DFT results

compound  space group  functional  result
CrMgBO$_4$  Pnma  r2SCAN+U  valence-band separation E$_{v1}$ − E$_{v2}$ within the VBM spin channel 0.00 eV
PuLaTl$_2$S$_4$  P2/m  r2SCAN+rVV10  valence-band separation E$_{v1}$ − E$_{v2}$ within the VBM spin channel 0.00 eV
VSn$_2$Cl$_6$  P2$_1$/c  r2SCAN+U+rVV10  valence-band separation E$_{v1}$ − E$_{v2}$ within the VBM spin channel 0.04 eV
Y6MnGe2S14  P3  r2SCAN  valence-band separation E$_{v1}$ − E$_{v2}$ within the VBM spin channel 0.00 eV
MoCu$_6$O$_8$  Pm-3  r2SCAN+U  valence-band separation E$_{v1}$ − E$_{v2}$ within the VBM spin channel 0.10 eV
EuCaNBr  R3m  r2SCAN  valence-band separation E$_{v1}$ − E$_{v2}$ within the VBM spin channel 0.00 eV; energy offset to the valence-band maximum of the other spin channel 2.29 eV
NiZnP$_2$O$_7$  P-1  r2SCAN+U  valence-band separation E$_{v1}$ − E$_{v2}$ within the VBM spin channel 0.00 eV
BaAgCmSe$_3$  Cmcm  r2SCAN+rVV10  valence-band separation E$_{v1}$ − E$_{v2}$ within the VBM spin channel 0.00 eV
RuNiBi$_2$O$_8$  Cmmm  r2SCAN+U  valence-band separation E$_{v1}$ − E$_{v2}$ within the VBM spin channel 0.36 eV
Mn$_2$ZnO$_4$  Cm  r2SCAN+U  valence-band separation E$_{v1}$ − E$_{v2}$ within the VBM spin channel 0.18 eV
V$_2$ZrO$_6$  Cm  r2SCAN+U  valence-band separation E$_{v1}$ − E$_{v2}$ within the VBM spin channel 0.30 eV
CuCaGe$_2$O$_6$  P2$_1$/c  r2SCAN  valence-band separation E$_{v1}$ − E$_{v2}$ within the VBM spin channel 0.00 eV
GaMnBr$_2$F  P4/mmm  r2SCAN+U  valence-band separation E$_{v1}$ − E$_{v2}$ within the VBM spin channel 0.38 eV
Ba3Sn2MoO9  C2/m  r2SCAN+U  valence-band separation E$_{v1}$ − E$_{v2}$ within the VBM spin channel 0.04 eV
NbTa$_2$O$_6$  P4$_2$/mnm  r2SCAN  valence-band separation E$_{v1}$ − E$_{v2}$ within the VBM spin channel 0.00 eV
Np$_2$Rb$_3$CsS$_6$  C2/m  r2SCAN+rVV10  valence-band separation E$_{v1}$ − E$_{v2}$ within the VBM spin channel 0.02 eV
NpPb$_2$Cs$_3$S$_6$  C2/m  r2SCAN+rVV10  valence-band separation E$_{v1}$ − E$_{v2}$ within the VBM spin channel 0.15 eV
VLiO$_2$  C2/m  r2SCAN+U  valence-band separation E$_{v1}$ − E$_{v2}$ within the VBM spin channel 0.21 eV
NpCaNa$_2$Te$_4$  P2/m  r2SCAN+rVV10  valence-band separation E$_{v1}$ − E$_{v2}$ within the VBM spin channel 0.00 eV
CaGdO$_4$B  Pnma  r2SCAN  valence-band separation E$_{v1}$ − E$_{v2}$ within the VBM spin channel 0.00 eV
CoNiMg$_{30}$O$_{32}$  P4/mmm  r2SCAN+U  valence-band separation E$_{v1}$ − E$_{v2}$ within the VBM spin channel 0.00 eV; energy offset to the valence-band maximum of the other spin channel 0.07 eV
Mn$_5$Ba$_6$O$_{15}$  R32  r2SCAN+U  valence-band separation E$_{v1}$ − E$_{v2}$ within the VBM spin channel 0.00 eV
RuCoAsO$_6$  P-31c  r2SCAN+U  valence-band separation E$_{v1}$ − E$_{v2}$ within the VBM spin channel 0.00 eV
Sr2PbPuO6  P21/c  r2SCAN  valence-band separation E$_{v1}$ − E$_{v2}$ within the VBM spin channel 0.00 eV